{"compound": "RbNbOBr4", "space_group": "C2", "method": "r2SCAN+rVV10", "per-axis rms displacement of Rb atoms from equilibrium at 0 K [Å]": 0.058, "per-axis rms displacement of Nb atoms from equilibrium at 0 K [Å]": 0.039, "per-axis rms displacement of O atoms from equilibrium at 0 K [Å]": 0.064, "per-axis rms displacement of Br atoms from equilibrium at 0 K [Å]": 0.051}
{"compound": "Zr4CuP (zirconium copper phosphide)", "space_group": "P4/mcc", "method": "DFT-r2SCAN", "per-axis rms displacement of Zr atoms from equilibrium at 0 K [Å]": 0.037, "per-axis rms displacement of Cu atoms from equilibrium at 0 K [Å]": 0.043, "per-axis rms displacement of P atoms from equilibrium at 0 K [Å]": 0.049}
{"compound": "MgRuIrO6 (magnesium ruthenium iridium oxide)", "space_group": "P-31c", "method": "DFT-r2SCAN", "per-axis rms displacement of Mg atoms from equilibrium at 0 K [Å]": 0.048, "per-axis rms displacement of Ru atoms from equilibrium at 0 K [Å]": 0.029, "per-axis rms displacement of Ir atoms from equilibrium at 0 K [Å]": 0.024, "per-axis rms displacement of O atoms from equilibrium at 0 K [Å]": 0.052}
{"compound": "CdSO4·H2O", "space_group": "P2_1/c", "method": "DFT-r2SCAN", "per-axis rms displacement of Cd atoms from equilibrium at 0 K [Å]": 0.042, "per-axis rms displacement of H atoms from equilibrium at 0 K [Å]": 0.130, "per-axis rms displacement of S atoms from equilibrium at 0 K [Å]": 0.045, "per-axis rms displacement of O atoms from equilibrium at 0 K [Å]": 0.066}